{"formula": "BiSbCl2", "sg": "C2/m, No. 12", "xc": "r²SCAN", "frequency of ²⁰⁹Bi's highest NQR line [MHz]": 262.9}
{"formula": "BiAuBr6", "sg": "P-1, No. 2", "xc": "r2SCAN+rVV10", "frequency of ²⁰⁹Bi's highest NQR line [MHz]": 80.9}
{"formula": "Bi4Cl3F", "sg": "Cm", "xc": "r2SCAN+D4", "frequency of ²⁰⁹Bi's highest NQR line [MHz]": 302.2}
{"formula": "Bi2ClF", "sg": "C2/m, No. 12", "xc": "r²SCAN", "frequency of ²⁰⁹Bi's highest NQR line [MHz]": 293.2}
{"formula": "BiTaF6", "sg": "C2/m, No. 12", "xc": "r2SCAN+rVV10", "frequency of ²⁰⁹Bi's highest NQR line [MHz]": 370.2}